{"compound": "Mo3B2", "space_group": "P4/mbm", "method": "PET-MAD-S 1.6 (machine-learned potential)", "volume of the unit cell [Å³]": 114.3, "number of atoms in the cell": 10, "volume per atom [Å³]": 11.43}